Simulation summary

Ca2PtAu (space group #225), Mössbauer signal from 197Au nuclei by r2SCAN => Mössbauer quadrupole splitting of gold 0.00 mm/s
TiPtAuZn (space group #216), Mössbauer signal from 197Au nuclei by r2SCAN => Mössbauer quadrupole splitting of gold 0.00 mm/s
MgRhAuZn (space group #216), Mössbauer signal from 197Au nuclei by r2SCAN => Mössbauer quadrupole splitting of gold 0.00 mm/s